Computed values

When the (001) surface of Ca₄Nb₂O₉ [P2₁/c] (top layer a half-occupied layer of Ca, then O, from the bulk band edges) is calculated with DFT-r2SCAN, the E_vac − E_CBM is 0.43 eV.
When Rh₁₂GaB₆ [Im-3] is calculated with DFT-r2SCAN (remark: metallic, and in good metals electrons carry most of the heat), the bulk/shear modulus ratio is 3.25, the longitudinal wave velocity is 5.63 km/s, the shear-wave speed c_s is 2.63 km/s, the average sound velocity is 2.96 km/s, the T_Debye is 391 K and the κ_L,min is 1.2 W/(m·K).
We ran r²SCAN+U on Mn₄CrF₁₀ [R-3m] and found that its effective hole mass parallel to the ab plane is 3.2 m_0.
When TlBa3US6 [R-3c] is calculated with r²SCAN+rVV10, the average QTAIM atomic volume of Tl is 32.4 Å3, the average QTAIM atomic volume of Ba is 27.3 Å3, the average QTAIM atomic volume of U is 17.8 Å3 and the average QTAIM atomic volume of S is 31.3 Å3.